At the MACE-MPA-0+D3(BJ) (machine-learned potential) level, chalcostibite CuSbS2 in Pnma shows a unit-cell volume of 322.9 Å³ and a number of atoms in the cell of 16.
At the DFT (PBE) level, Ir2YLu in Fm-3m shows a volume of the conventional unit cell (16 atoms) of 313.3 Å³ and a volume per atom of 19.58 Å³.
According to r2SCAN+D3(BJ), Au2MgF12 in P-4m2 has a cell volume V of 225.3 Å³ and a number of atoms in the cell of 15.
At the HSEsol level, Ca5Pb2SbBr16 in P1 shows a volume of the conventional unit cell (24 atoms) of 856.6 Å³ and a volume per atom of 35.69 Å³.
According to r2SCAN+rVV10, BiZnSr2P in Cmc2_1 has a cell volume V (20 atoms) of 574.2 Å³ and a volume per atom of 28.71 Å³.
According to vdW-DF-cx, Sn in P4_32_12 has a unit cell volume of 369.2 Å³ and a number of atoms in the cell of 12.
According to DFT (PBE), In4YbLiNa in P-6m2 has a unit cell volume (7 atoms) of 177.3 Å³ and a volume per atom of 25.33 Å³.
According to r2SCAN meta-GGA, D022 Al3Nb has a cell volume V (8 atoms) of 126.1 Å³.
At the HSEsol level, Ti2AlN in P63/mmc shows a cell volume (Z = 2) of 101.3 Å³ and a volume per atom of 12.66 Å³.
According to PET-OMAD-S+D3(BJ) (machine-learned potential), Mg5Se4Te in I4/m has a conventional cell volume of 408.8 Å³, a number of formula units Z of 2 and a volume per atom of 20.44 Å³.
According to DFT (PBEsol), YGaN2 in I-42d has a volume of the unit cell (16 atoms) of 208.0 Å³.
According to MACE-MPA-0 (machine-learned potential), Pb2SrTe2Se in C2/m has a cell volume of 827.7 Å³ and a number of atoms in the cell of 24.
At the DFT (PBEsol) level, BaMgCu in P-6m2 shows a unit cell volume of 87.47 Å³ and a number of formula units Z of 1.
At the r2SCAN meta-GGA level, Ti5Pd6Zn in Immm shows a cell volume V of 364.3 Å³, a number of atoms in the cell of 24 and a volume per atom of 15.18 Å³.
According to r2SCAN meta-GGA, PdRuLaGe2 in I-4m2 has a cell volume (10 atoms) of 189.8 Å³.
At the r2SCAN+rVV10 level, VBa2N3 in P-1 shows a volume of the unit cell of 220.4 Å³ and a number of formula units Z of 2.
At the MACE-MPA-0 (machine-learned potential) level, Ti5Ta4Ir in P4/mmm shows a cell volume of 169.6 Å³ and a number of atoms in the cell of 10.
According to MACE-MPA-0 (machine-learned potential), Ca4NaAsO3 in P-6m2 has a unit cell volume of 210.4 Å³, a number of formula units Z of 1 and a volume per atom of 23.38 Å³.
According to DFT (PBEsol), Bi5Ti3In in P6/mmm has a conventional cell volume (9 atoms) of 244.0 Å³.
At the r2SCAN meta-GGA level, AlWV2 in P4/mmm shows a volume of the unit cell (4 atoms) of 58.28 Å³.
At the r2SCAN meta-GGA level, AgNaO in I4/mmm shows a unit-cell volume of 407.0 Å³ and a number of atoms in the cell of 24.
At the AM05 level, Sc3GaN4 in R-3m shows a unit cell volume (hexagonal axes, 24 atoms) of 257.6 Å³ and a volume per atom of 10.73 Å³.
At the r2SCAN meta-GGA level, Zn3Hg3Se3STe2 in Cm shows a cell volume (Z = 2) of 656.2 Å³.
According to DFT (PBEsol), NbCsO3 in R3m has a unit-cell volume (hexagonal axes) of 221.2 Å³ and a number of formula units Z of 3.